trigonal BaPbZn₂O₂S₂ (#156) / vdW-DF-cx / conventional cell volume (8 atoms): 163.0 Å³ / volume per atom: 20.38 Å³
Ta5Re2Ni2C3 (I4/mmm) / r2SCAN / volume of the conventional unit cell (24 atoms): 307.0 Å³
monoclinic LaCoNiGa₅ (#12) / PBEsol / volume of the conventional unit cell: 527.0 Å³ / number of atoms in the cell: 32 / volume per atom: 16.47 Å³
TlBaLaBr6 (P-31c) / r2SCAN+rVV10 / cell volume (18 atoms): 729.2 Å³
orthorhombic HCdOF (#62) / PBEsol / volume of the unit cell: 191.1 Å³ / number of atoms in the cell: 16
orthorhombic ordered CdS₀.₆Se₀.₂Te₀.₂ (#44) / r2SCAN / volume of the conventional unit cell (20 atoms): 558.3 Å³ / volume per atom: 27.91 Å³
rock-salt TiN / PBEsol / unit cell volume: 74.34 Å³ / number of atoms in the cell: 8
monoclinic Ag₄SbAsS₆ (#8) / r2SCAN / unit cell volume (Z = 2): 556.1 Å³ / volume per atom: 23.17 Å³
Cu3Nb2N3S (P3m1) / r2SCAN+rVV10 / cell volume: 118.8 Å³ / number of formula units Z: 1
orthorhombic Ge₂SnS₃ (#59) / PET-OMAD-S (machine-learned potential) / unit cell volume: 252.5 Å³ / number of formula units Z: 2
orthorhombic SrBF₅ (#31) / PBEsol / cell volume (Z = 2): 165.6 Å³
Xe (Im-3m) / PET-OMAD-S+D3(BJ) (machine-learned potential) / cell volume: 114.7 Å³ / number of atoms in the cell: 2